Simulation summary

- GaB₂NAs₂ [P3m1, trigonal]: SevenNet-0 (machine-learned potential) conventional cell volume (Z = 1) 82.22 Å³, volume per atom 13.70 Å³